tetragonal ordered Ba0.5Sr0.5GaAl in P4mm by r²SCAN → 5p orbital population per Ba atom (occupied states) 5.9, normalized first moment of the occupied Ba 5p projected density of states about E_F -14.10 eV, 4s orbital population per Ga atom (occupied states) 1.3, normalized first moment of the occupied Ga 4s projected density of states about E_F -6.05 eV, 4p orbital population per Ga atom (occupied states) 2.8, normalized first moment of the occupied Ga 4p projected density of states about E_F -2.33 eV
tetragonal CaZrAs in P4/nmm by r²SCAN → ε_2^inter(3 eV) 11, ε_2^inter(5 eV) 7.0